Ag2NpI8 (space group C2/m) | hybrid DFT (HSE06) | calculated least direct gap 1.80 eV
MoV2O5 (space group P2/c, No. 13) | r2SCAN+U | calculated least direct gap 0.58 eV
Na2Ge(OH)6 (sodium hexahydroxogermanate(IV)) (space group R-3, No. 148) | hybrid DFT (HSE06) | calculated least direct gap 6.27 eV | calculated band gap with spin-orbit coupling 6.26 eV
Fe10O9F11 (space group Pm, No. 6) | r2SCAN+U | calculated least direct gap 1.23 eV
MnMgNaCl6 (space group C2/c, No. 15) | hybrid DFT (HSE06) | calculated least direct gap 1.87 eV
Cs4H2BrF (space group Imma, No. 74) | hybrid DFT (HSE06) | calculated least direct gap 4.16 eV | calculated band gap with spin-orbit coupling 4.08 eV
ReTeSe (space group F-43m, No. 216) | DFT (r2SCAN) | calculated least direct gap 0.75 eV
NpBaNaCl6 (space group P-31c, No. 163) | hybrid DFT (HSE06) | calculated least direct gap 3.84 eV
La2B4O9 (space group P-1, No. 2) | hybrid DFT (HSE06) | calculated least direct gap 6.92 eV | density 5.00 g/cm³ | energy above competing phases 5 meV/atom
Tc2CaBa2N6 (space group C2/m, No. 12) | hybrid DFT (HSE06) | calculated least direct gap 2.86 eV | calculated band gap with spin-orbit coupling 2.69 eV
BeKSbSe3 (space group P21/m, No. 11) | hybrid DFT (HSE06) | calculated least direct gap 2.24 eV | calculated band gap with spin-orbit coupling 1.97 eV | calculated least direct gap with spin-orbit coupling 2.09 eV
Gd3Sb5O12 (space group I-43m, No. 217) | DFT (r2SCAN) | calculated least direct gap 3.60 eV | calculated band gap with spin-orbit coupling 3.57 eV